Computed values

LiSc2O3 in C2/m / r2SCAN, harmonic, at constant volume / harmonic heat capacity at 298 K by r2SCAN: 119.4 J/(mol K)
Sn3SiO8 in Cmmm, no. 65 / PET-OMAD-S (machine-learned potential) / lowest optical phonon at the zone centre (negative if imaginary): 96.29 cm⁻¹ / mean linear thermal expansion coefficient at 300 K: 4.469 10⁻⁶/K / mean Grüneisen parameter at 300 K: 1.000 / heat capacity at constant pressure at 300 K: 216.6 J/(mol K) / entropy at 298.15 K: 195.6 J/(mol K)